orthorhombic FeRuY (space group Imma) by DFT-r2SCAN -> magnetisation 0.61 T, spin polarisation at Fermi level -15 %